| Crystal | Symmetry | Theory | avg. Im ε_inter for λ from 800 to 2500 nm |
|---|---|---|---|
| KPdSb2 | R3m | r2SCAN+rVV10 | 12 |
| Y3Ni2PdAl3 | P-62m | r2SCAN | 30 |
| SmAg2Si2 | I4/mmm | r2SCAN | 26 |
| V4FeRu3 | Pmmm | r2SCAN | 45 |
| ZrPdSi3 | P2/m | r2SCAN | 39 |
| YMnCoC2 | I-4m2 | r2SCAN | 34 |
| PdCuAuGa | Pmmm | r2SCAN | 23 |
| Sc3Cu4Si4 | Immm | r2SCAN | 21 |
| Mg2ZrPt3 | P-3m1 | r2SCAN | 34 |
| YbFe6Ge6 | P6/mmm | r2SCAN | 40 |
| YbCdPb | P-62m | r2SCAN | 29 |
| YIr2P | I41/amd | r2SCAN | 25 |
| Ru4Ga3B2 | P4/mmm | r2SCAN | 25 |
| Y8Si3Te3S | R-3m | r2SCAN+rVV10 | 13 |
| SmRuGe | Pnma | r2SCAN | 28 |
| ordered Ag3In0.8Ga0.2 | P4/mmm | r2SCAN | 22 |